First-principles data

r²SCAN+rVV10 run on trigonal ZrSe2 (0001) deposited on TiO2 (110) [P42/mnm] finished: work of interfacial separation = 0.275 J/m2, smallest cross-interface atomic separation = 3.04 Å, dipole-induced potential shift at the interface = 0.124 eV
r²SCAN run on Sc6Mg2CN (Fm-3m) finished: magnetic moment on the scandium atom = 0.09 μ_B, magnetic moment on the magnesium atom = 0.09 μ_B, magnetic moment on the carbon atom = -0.04 μ_B